DFT results

Task: estimate the r2SCAN with spin–orbit coupling result for holes in the valence band of ZnRe$_{2}$O$_{8}$ (zinc perrhenate) (space group P$\bar{3}$m1).
Answer: S (600 K, doping 1e+18 cm⁻³) 833 μV K⁻¹, S (600 K, doping 1e+19 cm⁻³) 634 μV K⁻¹, S (600 K, doping 1e+20 cm⁻³) 436 μV K⁻¹ and S (600 K, doping 1e+21 cm⁻³) 240 μV K⁻¹

Task: estimate the DFT-r2SCAN result for CaSc5Au6 (space group Immm).
Answer: ω$_{p}$ 4.39 eV, rms electron group velocity at E$_{F}$ 4.90 ×10⁵ m/s, bulk resistivity × electron mean free path 13.3 ×10⁻¹⁶ Ω m², minimum plasma frequency 3.88 eV, maximum plasma frequency 4.77 eV and best-axis ρλ 10.8 ×10⁻¹⁶ Ω m²

Q: What does r2SCAN+rVV10 give for ZnInAlTe$_{3}$Se (space group P1)?
A: The minimum aluminum–selenium bond distance d$_{min}$ is 2.42 Å, the minimum zinc–selenium bond distance d$_{min}$ is 2.49 Å, the minimum aluminum–tellurium bond distance d$_{min}$ is 2.62 Å and the minimum indium–selenium bond distance d$_{min}$ is 2.63 Å.

Task: estimate the DFT-r2SCAN result for barium zinc antimonide (BaZn$_{2}$Sb$_{2}$) (space group Pnma).
Answer: E$_{form}$ -0.7 eV atom⁻¹

Task: estimate the r2SCAN with spin–orbit coupling result for cesium potassium platinum phosphide (CsKPtP$_{2}$) (space group Cmcm).
Answer: valence-band spin-splitting energy 0.00 meV, valence-band linear Rashba/Dresselhaus spin-splitting coefficient 0.00 eV Å, conduction-electron spin splitting 0.00 meV and coefficient α of the linear-in-k spin splitting in the conduction band 0.00 eV Å

Q: What does r2SCAN+rVV10 give for the tungsten (110) [Im$\bar{3}$m]/tetragonal hafnium oxide (100) interface, fit 2?
A: The minimum distance across the interface d$_{min}$ is 2.05 Å and the potential step due to the interface dipole is 2.09 eV.

Task: estimate the PET-MAD-S 1.6 (machine-learned potential) result for the Pt-Pd compound Pt$_{5}$Pd (space group Cmmm).
Answer: lowest optical-branch frequency at the BZ center (negative for an imaginary mode) 93.10 cm-1

Task: estimate the r2SCAN+U result for radium uranium oxide (Ra$_{2}$U$_{2}$O$_{7}$) (space group Imma).
Answer: energy above hull (E$_{hull}$) 0.0 meV per atom and density ρ 8.72 g/cc